crystal; symmetry; theory; cell volume per atom [Å3/atom]
InSnSe; P-3m1; r2SCAN+rVV10; 32
ordered Mg1.5Zn3.5Ga; R-3m; r2SCAN; 16